Calculations on PdCuAl2 (Fm-3m) with PET-OMAD-S (machine-learned potential) yield a lowest zone-center optical phonon frequency (negative if imaginary) of 108.3 cm^-1, a mean coefficient of linear thermal expansion at T = 300 K of 19.08 ppm/°C, a Gruneisen gamma at 300 K of 2.764, an isobaric heat capacity Cp at T = 300 K of 96.68 J/(mol K) and an entropy at 298.15 K of 132.56 J/(mol K).
Calculations on Ti3Te2Se (R32) with PBEsol+DMFT yield a Sommerfeld coefficient of 3.366 mJ/(mol K²).
With PBEsol+DMFT, we obtain for RuCo2Ni2 (C2/m) a Sommerfeld coefficient of 62.25 mJ/(mol K²).
Calculations on the Nb-Ir-Pd compound Nb2IrPd (P4/mmm) with r2SCAN yield an E_above_hull of 60 meV/atom, a cohesion energy of 6.47 eV/atom, a density of states at the Fermi level of 0.76 per eV per atom, a bare linear specific-heat coefficient γb of 7.12 mJ/(mol K²), a ρ of 12.64 g/cc and a formation enthalpy with spin-orbit coupling of -0.447 eV/atom.
With r2SCAN, we obtain for the Mn-Ni-Rh compound MnNi5Rh4 (C2/m) an E_above_hull of 58 meV/atom, a cohesion energy of 4.86 eV/atom, a density of states at the Fermi level of 1.09 per eV per atom, a bare linear specific-heat coefficient γb of 25.7 mJ/(mol K²) and a ρ of 10.21 g/cc.
Calculations on hcp elemental ruthenium (Ru) (biaxially strained by -1.6% in the (0001) plane) with PBEsol+DMFT yield a Sommerfeld coefficient of 2.150 mJ/(mol K²). In the lab, unstrained Ru (A3, P63/mmc) shows a Sommerfeld coefficient of 2.8 mJ/(mol K²).
With r2SCAN, we obtain for the Ca-Zn-Sn compound Ca5Zn2Sn5 (Immm) an E_above_hull of 63 meV/atom, a cohesion energy of 3.08 eV/atom, a density of states at the Fermi level of 0.25 per eV per atom, a bare linear specific-heat coefficient γb of 7.0 mJ/(mol K²), a ρ of 4.79 g/cc and a formation enthalpy with spin-orbit coupling of -0.609 eV/atom.
With PBEsol+DMFT, we obtain for the Mg-Ni compound MgNi2 (Pnma) a Sommerfeld coefficient of 10.338 mJ/(mol K²).
With PBEsol+DMFT, we obtain for NbSiSe (P4/nmm) (biaxially strained by -1.6% in the (001) plane) a Sommerfeld coefficient of 3.312 mJ/(mol K²).
With r2SCAN, we obtain for the lanthanum iron cobalt boride LaFeCoB2 (I-4m2) an E_above_hull of 67 meV/atom, a cohesion energy of 5.47 eV/atom, a density of states at the Fermi level of 0.31 per eV per atom, a bare linear specific-heat coefficient γb of 3.65 mJ/(mol K²) and a ρ of 6.83 g/cc.
Calculations on the potassium cadmium chromium chloride K3CdCr2Cl9 (P-3m1) with r2SCAN+U+rVV10 yield an E_above_hull of 54 meV/atom, a density of states at the Fermi level of 0.09 per eV per atom, a bare linear specific-heat coefficient γb of 3.0 mJ/(mol K²) and a ρ of 2.89 g/cc.
Calculations on the Ba-Ag-In-Bi compound BaAgInBi2 (I-4m2) with r2SCAN+rVV10 yield an E_above_hull of 65 meV/atom, a cohesion energy of 3.08 eV/atom, a density of states at the Fermi level of 0.09 per eV per atom, a bare linear specific-heat coefficient γb of 1.05 mJ/(mol K²), a ρ of 8.25 g/cc and a formation enthalpy with spin-orbit coupling of -0.445 eV/atom.